Calculated properties

Compound	Symmetry	Method	Result
C7HClKNO4	P21/c	r2SCAN+rVV10	m_h at 3° to [001] 6.5 m₀; hole effective mass along b 6.8 m₀; m_h* (3° from a*) 42 m₀
In2O3	Pbca	DFT-r2SCAN	In-projected ⟨ω_ph⟩ 173 1/cm; O-projected ⟨ω_ph⟩ 426 1/cm